Calculated properties

Q: What does r2SCAN+rVV10 give for Y₆FeSb₂ in P6̄2m?
A: The per-atom electron population of the occupied Y(4d) states is 2.1, the occupied Y 4d band centre relative to EF is -1.70 eV, the per-atom electron population of the occupied Fe(3d) states is 6.6, the occupied Fe 3d band centre relative to EF is -2.73 eV, the per-atom electron population of the occupied Sb(5s) states is 1.5 and the occupied Sb 5s band centre relative to EF is -9.88 eV.

Q: What does DFT (r2SCAN) give for TiPd₄Zn₂Ga in P4/mmm?
A: The L* is 79, the CIELAB a* is -3, the CIELAB yellow-blue coordinate b* is 5 and the C* value in CIELAB color space is 6.

Q: What does r2SCAN+rVV10 with HSE06 band edges give for the Pnma Ca₂GeO₄(010)/I4̄2d CuAlS₂(101) heterojunction?
A: The valence band offset of the film with respect to the substrate is -2.98 eV and the conduction band offset of the film with respect to the substrate is -0.66 eV.

Q: What does DFT (r2SCAN) give for Sc₆CO₂N₂ in C2/m?
A: The ⟨q_Bader⟩(Sc) is 1.65 e, the ⟨q_Bader⟩(C) is -2.25 e, the ⟨q_Bader⟩(O) is -1.54 e and the ⟨q_Bader⟩(N) is -1.97 e.